bismuth oxyselenide in I4/mmm, +1.5% [001] uniaxial strain by r²SCAN → lowest ω<sub>opt</sub>(Γ) (< 0 if imaginary) 11.44 cm⁻¹
BaSb2Al2O7 in R32, +2.4% uniaxial strain along [11-20], other dimensions held by r²SCAN → lowest ω<sub>opt</sub>(Γ) (< 0 if imaginary) 46.74 cm⁻¹, average high-frequency dielectric constant 3.215, polarization-averaged long-wavelength refractive index 1.793
kesterite Cu2ZnSnSe4 in I-4, +3% shear strain between [110] and [001] by GGA-PBEsol → lowest ω<sub>opt</sub>(Γ) (< 0 if imaginary) 58.73 cm⁻¹
Ga4NP2As in I-42m, +1.8% shear strain between [110] and [001] by HSE → lowest ω<sub>opt</sub>(Γ) (< 0 if imaginary) 107.3 cm⁻¹
Co<sub>2</sub>Lu<sub>2</sub>Mn in Immm, fixed Y<sub>2</sub>MnCo<sub>2</sub> cell by GGA-PBEsol → lowest ω<sub>opt</sub>(Γ) (< 0 if imaginary) 90.19 cm⁻¹
ordered Cd<sub>0.25</sub>Zn<sub>0.75</sub>O in P-4m2 by r²SCAN → lowest ω<sub>opt</sub>(Γ) (< 0 if imaginary) 64.31 cm⁻¹
NiAlCu2 in I-4m2 by r²SCAN → lowest ω<sub>opt</sub>(Γ) (< 0 if imaginary) 170.5 cm⁻¹, phonon-limited in-plane resistivity ρ<sub>ab</sub> at 300 K 6.597 μΩ·cm, phonon-limited electrical resistivity ρ<sub>c</sub> at 300 K 4.535 μΩ·cm, electron-phonon coupling constant λ 0.233, electronic mean free path at T = 300 K 14.65 nm
cesium hexachloroniobate(V) in R-3m by PET-MAD-S 1.6 (machine-learned potential) → lowest ω<sub>opt</sub>(Γ) (< 0 if imaginary) -28.94 cm⁻¹
AgNi<sub>5</sub> in Cmmm, fixed Ni<sub>5</sub>In cell by GGA-PBEsol → lowest ω<sub>opt</sub>(Γ) (< 0 if imaginary) 129.3 cm⁻¹
ordered Si<sub>0.25</sub>Ge<sub>0.75</sub> in R3m, -1.5% biaxial strain parallel to (0001) by GGA-PBEsol → lowest ω<sub>opt</sub>(Γ) (< 0 if imaginary) 53.07 cm⁻¹
BrCs<sub>2</sub>F<sub>5</sub>KMo in I4mm, -1.5% biaxial strain parallel to (001) by CHGNet 0.3.0+D3(BJ) (machine-learned potential) → lowest ω<sub>opt</sub>(Γ) (< 0 if imaginary) 38.65 cm⁻¹
HfWAg in P4/nmm by HSE → lowest ω<sub>opt</sub>(Γ) (< 0 if imaginary) 76.76 cm⁻¹
RhTi<sub>2</sub> in I4/mmm, -2.4% biaxial strain parallel to (001) by HISS → lowest ω<sub>opt</sub>(Γ) (< 0 if imaginary) 187.7 cm⁻¹
BaCdCu<sub>2</sub>P<sub>2</sub> in P-3m1 by PET-OMat-S (machine-learned potential) → lowest ω<sub>opt</sub>(Γ) (< 0 if imaginary) 71.52 cm⁻¹
AlGaInN<sub>3</sub> in P3m1 by PET-MAD-S 1.6+D3(BJ) (machine-learned potential) → lowest ω<sub>opt</sub>(Γ) (< 0 if imaginary) 95.98 cm⁻¹, lattice thermal conductivity at 300 K, averaged over x, y and z 70.19 W m⁻¹ K⁻¹, κ<sub>ph</sub>(300 K) perpendicular to the c axis 82.02 W m⁻¹ K⁻¹, lattice thermal conductivity parallel to c (300 K) 46.51 W m⁻¹ K⁻¹, average lattice thermal conductivity of the isotopically pure crystal at 300 K 72.20 W m⁻¹ K⁻¹
Mg2CaBN3 in P63/mmc, -1.5% biaxial strain in the (0001) plane, other dimensions held by MACE-MPA-0 (machine-learned potential) → lowest ω<sub>opt</sub>(Γ) (< 0 if imaginary) 59.92 cm⁻¹